Formula; Symmetry; Method; Result
Ni2YGe2; I4/mmm, No. 139; r2SCAN meta-GGA; "unit cell volume 159.0 Å³; number of atoms in the cell 10"
U4Sb4Bi3As; I-42m; PET-OMat-S (machine-learned potential); "volume of the conventional unit cell 661.2 Å³; number of atoms in the cell 24"